{"compound": "spinel nickel orthogermanate", "system": "uniaxial strain ∥ [110]: +1.5%", "method": "rigid-ion Morse (force field)", "strain energy per atom [meV atom⁻¹]": 1.713, "uniaxial stress (tension positive) [GPa]": 3.584}
{"compound": "Rb2(SH)I", "space_group": "#11", "method": "r2SCAN+rVV10", "conduction-band effective mass at 12° from [10−1] [m_e]": 0.36, "electron effective mass along the b axis [m_e]": 0.37, "conduction-band effective mass at 5° from [101] [m_e]": 0.38}
{"compound": "MgTlO6I", "space_group": "#149", "system": "under 16 GPa", "method": "MACE-MPA-0 (machine-learned potential)", "lowest zone-center optical phonon frequency (negative if imaginary) [cm^-1]": 81.69}
{"compound": "K2NiF4-type dibarium stannate", "method": "r2SCAN with HSE06 band edges", "p-type limit of E_F − E_V [eV]": 0.77, "n-type Fermi-level limit below the conduction band edge [eV]": -0.02}
{"compound": "CmOCl", "space_group": "P4/nmm", "method": "DFT-HSE06", "calculated band-gap energy [eV]": 5.33}
{"compound": "Ni2V4O9", "space_group": "Cc", "method": "r2SCAN+U", "CBM effective mass [m_e]": 8.30}
{"compound": "CdAl4As4S", "space_group": "#160", "method": "DFT-r2SCAN", "Pugh's ratio B/G": 1.91, "longitudinal sound velocity v_L [km/s]": 5.59, "v_t [km/s]": 3.10, "average sound speed v_avg [km/s]": 3.46, "Debye temperature θ_D [K]": 361, "κ_min [W m-1 K-1]": 0.81}
{"compound": "LaRhO3 (110) on top of YTaO4 (001)", "method": "r2SCAN+rVV10 with HSE06 band edges", "band offset VBM(LaRhO3) − VBM(YTaO4) [eV]": 2.41, "band offset CBM(LaRhO3) − CBM(YTaO4) [eV]": -1.08}
{"compound": "Li4UF8", "space_group": "#62", "method": "r2SCAN+U", "calculated band-gap energy [eV]": 1.95}
{"compound": "zinc-blende gallium monophosphide", "measured": "smallest direct gap = 2.9 eV", "method": "DFT-HSE06", "calculated minimum direct band gap [eV]": 2.79}
{"compound": "CaF2", "space_group": "Fm-3m", "system": "Na on Ca's site next to Na on Ca's site", "method": "DFT-HSE06", "remark": "another spin is within 0.1 eV", "total magnetic moment in charge state +1 [μB]": 1, "total magnetic moment in charge state 0 [μB]": 2}
{"compound": "galena (lead monosulfide)", "space_group": "#225", "measured": "zone-centre LO phonon = 223 cm⁻¹ (cubic)", "method": "r2SCAN and r2SCAN+rVV10", "max. polar LO freq. [cm^-1]": 225}
{"compound": "LaYMg2Au4", "space_group": "#166", "method": "DFT-r2SCAN", "electronic density of states N(E_F) with SO coupling [per eV per atom]": 0.52}
{"compound": "Na3NiOs2O9", "space_group": "#164", "method": "r2SCAN+U", "principal component of the electric field gradient at the nickel site [×10²¹ V/m²]": -0.24, "Ni NQCC (absolute value) [MHz]": 0.927, "frequency of the uppermost Ni NQR line [MHz]": 0.464}
{"compound": "InGa7N8", "space_group": "Cm", "system": "N on Ga's site, site 4b at 0.34 0.25 0.17, in equilibrium with the phases into which the crystal would decompose", "method": "r2SCAN with HSE06 band edges", "remark": "further charges may be stable", "formation energy in the +2 charge state with the Fermi level at the valence band maximum [eV]": 4.13, "formation energy in the +1 charge state with the Fermi level at the valence band maximum [eV]": 5.11, "formation energy in the 0 charge state with the Fermi level at the valence band maximum [eV]": 6.28, "formation energy in the -1 charge state with the Fermi level at the valence band maximum [eV]": 8.36, "formation energy in the -2 charge state with the Fermi level at the valence band maximum [eV]": 11.79}
{"compound": "YInAl2", "space_group": "#123", "method": "DFT-r2SCAN", "unscreened plasma energy of the conduction electrons [eV]": 6.01, "lowest principal unscreened plasma frequency [eV]": 5.83, "first (lowest) plasmon energy [eV]": 13.75, "solar absorptance of an opaque sample [%]": 36, "daylight transmission at 10 nm thickness [%]": 10, "width of the energy range where the principal components of Re ε differ in sign [eV]": 0.00}
{"compound": "K3TaSeTe3", "space_group": "#160", "system": "uniaxial strain ∥ [0001]: -1%", "method": "DFT-r2SCAN", "hole effective mass (harmonic mean over directions) [m_e]": 0.711}
{"compound": "Hf2CrPt9", "space_group": "P4/mmm", "method": "DFT-r2SCAN", "log-log slope of magnetic moment versus volume": 0.54, "bulk modulus B [GPa]": 241}
{"compound": "ReCl3 (trirhenium nonachloride)", "space_group": "#166", "measured": "formation enthalpy = -263.6 kJ/mol, or -0.683 eV/atom (hexagonal, 298 K)", "method": "vdW-DF2", "ΔH_f [eV atom⁻¹]": -0.92}
{"compound": "RuPtO4", "space_group": "I41md", "method": "DFT (LDA)", "DOS near E_F (about ±0.4 eV) [states/eV per atom]": 0.477}
{"compound": "HfSiO4 (hafnium(IV) silicate)", "space_group": "#141", "system": "temperature: 300, grain: 20", "method": "Boltzmann equation in PET-MAD, on a structure that the potential relaxed and DFT didn't", "average lattice thermal conductivity at 300 K for a grain size of 20 nm (BTE, machine-learning potential) [W m-1 K-1]": 6.12}
{"compound": "SrGe4O9", "space_group": "P321", "system": "Ge 3d core level, reference: germanium, in space group 227", "method": "DFT-r2SCAN", "core-electron binding energy (CEBE) measured from the VB top [eV]": 28.53, "shift in binding energy [eV]": -0.83, "core-level shift excluding final-state screening [eV]": -2.06, "relaxation contribution to the binding energy shift [eV]": 1.23}
{"compound": "K2HfO3", "space_group": "P63/mcm", "method": "DFT-HSE06", "calculated minimum direct band gap [eV]": 5.77, "bandgap calculated with spin–orbit coupling (SOC) [eV]": 5.76}
{"compound": "orthorhombic vanadium(III) orthophosphate", "space_group": "#63", "method": "r2SCAN+U+rVV10", "theoretical density [g/cc]": 3.81, "energy above the convex hull of competing phases [meV atom⁻¹]": -55}